Within HSE, a substitutional F impurity at the O site in m-ZrO₂ is found to have a total magnetic moment in charge state +1 of 0 μ_B and a total magnetic moment in charge state 0 of 1 μ_B.
Within HSE, a defect pair of a substitutional Al impurity at the Si site and Si on the C site in 4H-SiC (remark: Al_Si–Si_C(+5) may not be converged) is found to have a total magnetic moment in charge state +5 of 0 μ_B.
A defect pair of a substitutional Be impurity at the In site and a substitutional Cd impurity at the In site in InP was studied in HSE (remark: the host may rearrange around Be_In–Cd_In(0)), where its total magnetic moment in charge state 0 equals 0 μ_B.
Within HSE, a defect pair of a substitutional Be impurity at the Al site and a substitutional C impurity at the N site in AlN is found to have a total magnetic moment in charge state 0 of 0 μ_B, a total magnetic moment in charge state -1 of 1 μ_B and a total magnetic moment in charge state -2 of 0 μ_B.